Calculated properties

| formula | symmetry | system | functional | remark | result |
|---|---|---|---|---|---|
| anatase HfO2 | I41/amd | holes | HSE06 with spin–orbit coupling | - | maximum PF/τ at 300 K 35 ×10¹⁰ W/(m K² s); maximum PF/τ at 600 K 68 ×10¹⁰ W/(m K² s); maximum PF/τ at 900 K 77 ×10¹⁰ W/(m K² s) |
| AlGaO3 | R32 | n-type carriers | r2SCAN with spin–orbit coupling | - | maximum PF/τ at 300 K 2.4 ×10¹⁰ W/(m K² s); maximum PF/τ at 600 K 6.7 ×10¹⁰ W/(m K² s); maximum PF/τ at 900 K 12 ×10¹⁰ W/(m K² s) |
| Ba2BiLaO6 | C2/m | n-type carriers | r2SCAN with spin–orbit coupling | - | maximum PF/τ at 300 K with a Seebeck coefficient of at least 100 μV/K in magnitude 3.3 ×10¹⁰ W/(m K² s) |
| CuP3Si2 | Imm2 | n-type carriers | HSE06 with spin–orbit coupling | - | maximum PF/τ at 300 K 13 ×10¹⁰ W/(m K² s); maximum PF/τ at 600 K 40 ×10¹⁰ W/(m K² s); maximum PF/τ at 900 K 72 ×10¹⁰ W/(m K² s) |
| Ca2FN2 | C2/c | n-type carriers | r2SCAN with spin–orbit coupling | The undoped crystal's own electrons and holes change the coefficient by 10 μV/K or more up to 10²¹ per cm³ at 300 K, up to 10²¹ at 600 K and up to 10²¹ at 900 K, and the second set's often at heavier doping and lower temperature too. Those values, of which some even have their sign reversed, hang on the overlap, and on giving electrons and holes the same relaxation time. r2SCAN can close a real gap. HSE06 gives these bands no gap | maximum PF/τ at 300 K 0.0050 ×10¹⁰ W/(m K² s); maximum PF/τ at 600 K 0.046 ×10¹⁰ W/(m K² s); maximum PF/τ at 900 K 0.10 ×10¹⁰ W/(m K² s) |
| layered perovskite calcium pyroniobate | P2_1 | n-type carriers | HSE06 with spin–orbit coupling | - | maximum PF/τ at 300 K 4.6 ×10¹⁰ W/(m K² s); maximum PF/τ at 600 K 13 ×10¹⁰ W/(m K² s); maximum PF/τ at 900 K 16 ×10¹⁰ W/(m K² s) |
| strontium hexafluorosilicate | R-3m | n-type carriers | HSE06 with spin–orbit coupling | - | maximum PF/τ at 300 K 3.0 ×10¹⁰ W/(m K² s); maximum PF/τ at 600 K 8.3 ×10¹⁰ W/(m K² s); maximum PF/τ at 900 K 15 ×10¹⁰ W/(m K² s) |
| AgHgSBr | Pmma | holes | r2SCAN with spin–orbit coupling | - | maximum PF/τ at 300 K 19 ×10¹⁰ W/(m K² s); maximum PF/τ at 600 K 28 ×10¹⁰ W/(m K² s); maximum PF/τ at 900 K 31 ×10¹⁰ W/(m K² s) |
| HgCdTeS | R3m | holes | HSE06 with spin–orbit coupling | - | maximum PF/τ at 300 K 4.2 ×10¹⁰ W/(m K² s); maximum PF/τ at 600 K 9.4 ×10¹⁰ W/(m K² s); maximum PF/τ at 900 K 14 ×10¹⁰ W/(m K² s) |
| cubic zirconium oxysulfide | - | p-type conduction | r2SCAN with spin–orbit coupling | - | maximum PF/τ at 300 K with a Seebeck coefficient of at least 100 μV/K in magnitude 8.7 ×10¹⁰ W/(m K² s) |
| beta-lithium aluminide | Fd-3m | p-type conduction | r2SCAN with spin–orbit coupling | The undoped crystal's own electrons and holes change the coefficient by 10 μV/K or more up to 10²⁰ per cm³ at 300 K, up to 10²¹ at 600 K and up to 10²¹ at 900 K, and the second set's often at heavier doping and lower temperature too. Those values, of which some even have their sign reversed, hang on the overlap, and on giving electrons and holes the same relaxation time. r2SCAN can close a real gap. HSE06 gives these bands no gap | maximum PF/τ at 300 K 2.9 ×10¹⁰ W/(m K² s); maximum PF/τ at 600 K 5.8 ×10¹⁰ W/(m K² s); maximum PF/τ at 900 K 6.7 ×10¹⁰ W/(m K² s) |
| MgTiIrGa | F-43m | holes | HSE06 with spin–orbit coupling | - | maximum PF/τ at 300 K with a Seebeck coefficient of at least 100 μV/K in magnitude 17 ×10¹⁰ W/(m K² s) |
| Mg2P3Sr2 | C2/m | n-type carriers | HSE06 with spin–orbit coupling | - | maximum PF/τ at 300 K 7.1 ×10¹⁰ W/(m K² s); maximum PF/τ at 600 K 16 ×10¹⁰ W/(m K² s); maximum PF/τ at 900 K 22 ×10¹⁰ W/(m K² s) |
| Cu2BeSiSe4 | I-42m | electrons | HSE06 with spin–orbit coupling | - | maximum PF/τ at 600 K with a Seebeck coefficient of at least 100 μV/K in magnitude 19 ×10¹⁰ W/(m K² s) |
| MoO8V2 | Cmm2 | n-type carriers | r2SCAN with spin–orbit coupling | The undoped crystal's own electrons and holes change the coefficient by 10 μV/K or more up to 10¹⁸ per cm³ at 900 K, and the second set's often at heavier doping and lower temperature too. Those values hang on the gap, and on giving electrons and holes the same relaxation time. r2SCAN usually makes a gap too narrow. HSE06 gives these bands a gap of 2.12 eV | maximum PF/τ at 300 K 8.3 ×10¹⁰ W/(m K² s); maximum PF/τ at 600 K 21 ×10¹⁰ W/(m K² s); maximum PF/τ at 900 K 29 ×10¹⁰ W/(m K² s) |
| CaBi4S7 | Cm | electrons | HSE06 with spin–orbit coupling | - | maximum PF/τ at 300 K 3.5 ×10¹⁰ W/(m K² s); maximum PF/τ at 600 K 7.7 ×10¹⁰ W/(m K² s); maximum PF/τ at 900 K 11 ×10¹⁰ W/(m K² s) |
| AlF6Rh | R-3 | p-type conduction | r2SCAN with spin–orbit coupling | The holes are so heavy that they may hop rather than move in bands, which the calculation assumes | maximum PF/τ at 300 K 7.0 ×10¹⁰ W/(m K² s); maximum PF/τ at 600 K 4.8 ×10¹⁰ W/(m K² s); maximum PF/τ at 900 K 4.0 ×10¹⁰ W/(m K² s) |
| Cu2ZnSnSe3S | P1 | electrons | r2SCAN with spin–orbit coupling | The undoped crystal's own electrons and holes change the coefficient by 10 μV/K or more up to 10¹⁸ per cm³ at 600 K and up to 10¹⁹ at 900 K, and the second set's often at heavier doping and lower temperature too. Those values hang on the gap, and on giving electrons and holes the same relaxation time. r2SCAN usually makes a gap too narrow. HSE06 gives these bands a gap of 0.86 eV | maximum PF/τ at 300 K 4.1 ×10¹⁰ W/(m K² s); maximum PF/τ at 600 K 13 ×10¹⁰ W/(m K² s); maximum PF/τ at 900 K 24 ×10¹⁰ W/(m K² s) |
| Cd4MgTe5 | I-4m2 | p-type conduction | r2SCAN with spin–orbit coupling | - | maximum PF/τ at 300 K 5.4 ×10¹⁰ W/(m K² s); maximum PF/τ at 600 K 13 ×10¹⁰ W/(m K² s); maximum PF/τ at 900 K 23 ×10¹⁰ W/(m K² s) |
| BaMgO8S2 | R-3 | p-type conduction | r2SCAN with spin–orbit coupling | The holes are so heavy that they may hop rather than move in bands, which the calculation assumes | maximum PF/τ at 300 K 12 ×10¹⁰ W/(m K² s); maximum PF/τ at 600 K 17 ×10¹⁰ W/(m K² s); maximum PF/τ at 900 K 18 ×10¹⁰ W/(m K² s) |
| GeNaO5Ta | C2/c | p-type conduction | HSE06 with spin–orbit coupling | The holes are so heavy that they may hop rather than move in bands, which the calculation assumes | maximum PF/τ at 300 K 15 ×10¹⁰ W/(m K² s); maximum PF/τ at 600 K 24 ×10¹⁰ W/(m K² s); maximum PF/τ at 900 K 26 ×10¹⁰ W/(m K² s) |
| Bi3SbTe6 | R-3m | n-type carriers | r2SCAN with spin–orbit coupling | The undoped crystal's own electrons and holes change the coefficient by 10 μV/K or more up to 10¹⁹ per cm³ at 300 K, up to 10¹⁹ at 600 K and up to 10²⁰ at 900 K, and the second set's often at heavier doping and lower temperature too. Those values, of which some even have their sign reversed, hang on the gap, and on giving electrons and holes the same relaxation time. r2SCAN usually makes a gap too narrow. HSE06 gives these bands a gap of 0.12 eV | maximum PF/τ at 300 K 6.9 ×10¹⁰ W/(m K² s); maximum PF/τ at 600 K 19 ×10¹⁰ W/(m K² s); maximum PF/τ at 900 K 31 ×10¹⁰ W/(m K² s) |
| Bi2OSr4 | I4/mmm | n-type carriers | HSE06 with spin–orbit coupling | - | maximum PF/τ at 300 K with a Seebeck coefficient of at least 100 μV/K in magnitude 2.4 ×10¹⁰ W/(m K² s); maximum PF/τ at 600 K with a Seebeck coefficient of at least 100 μV/K in magnitude 7.4 ×10¹⁰ W/(m K² s); maximum PF/τ at 900 K with a Seebeck coefficient of at least 100 μV/K in magnitude 26 ×10¹⁰ W/(m K² s) |
| Au2F8Sr | I422 | p-type conduction | r2SCAN with spin–orbit coupling | The holes are so heavy that they may hop rather than move in bands, which the calculation assumes | maximum PF/τ at 300 K 19 ×10¹⁰ W/(m K² s); maximum PF/τ at 600 K 21 ×10¹⁰ W/(m K² s); maximum PF/τ at 900 K 18 ×10¹⁰ W/(m K² s) |